crystal  space group  theory  remark  total magnetic moment per formula unit [μB]
MgTi₂₃O₄₀  Cm  r2SCAN+U  -  0.00
PaFe₂P₂  I4/mmm  r2SCAN meta-GGA  -  0.00
Ba₄Hf₂Nb₄O₁₃  I4/mmm  r2SCAN meta-GGA  -  0.00
Zr₃Zn₃N  Fd3̄m  r2SCAN meta-GGA  -  0.00
WTc₂Si  P4/mmm  r2SCAN meta-GGA  -  0.00
CsBi₅S₈  C2/m  r2SCAN+rVV10  -  0.00
ReGeAs  C2/m  r2SCAN meta-GGA  -  0.00
Nb₂Br₇F₃  C2  r2SCAN+rVV10  -  0.00
Sr2Mg(AsO4)2  P21/c  r2SCAN meta-GGA  -  0.00
AgCu₂SbTe₄  I4̄2m  HSEsol  -  0.00
Cr2NiIr3  P-62m  r2SCAN meta-GGA  -  0.00
FePdNi₂B₂  Fmm2  BEEF-vdW  another spin order may be lower  2.23
Fe5Co4Ni  P4/mmm  WC  another spin order may be lower  21.49
UNCl  P4/nmm  DFT (PBEsol)  other calculations of this phase find no net moment  2.00
NiTiSb2O8  Cmmm  HSE06 hybrid DFT  another spin order may be lower  2.00
GaSi3  Pmma  r2SCAN meta-GGA  -  0.00